DFT results

| Crystal | Symmetry | Case | Theory | Result |
|---|---|---|---|---|
| Mg3TiCo2 | Fd-3m | - | r2SCAN | states at the Fermi level per eV per atom of its element (Ti 3d) 0.70; states at the Fermi level per eV per atom of its element (Co 3d) 0.54 |
| In₄NAs₃ | P3m1 | - | PET-MAD-S 1.6 (machine-learned potential) | lowest optical phonon at the zone centre (negative if imaginary) 36.12 cm⁻¹ |
| Cu2WTe4 | I-42m | temperature: 600, bands: hse06, carriers: holes, doping: 19 | perturbation theory (r²SCAN) | electronic permittivity, as AMSET was given it 9.3 |
| ZnAg₂Ba₂O₂Se₂ | I4/mmm | - | HSE06 | calculated band gap 1.43 eV |